formula  symmetry  theory  volume of the unit cell [Å³]  number of atoms in the cell  volume per atom [Å³]
rock-salt HgTe  -  PBEsol  216.5  8  27.07
V6PtNi  Pm-3  SCAN+rVV10  102.8  8  12.85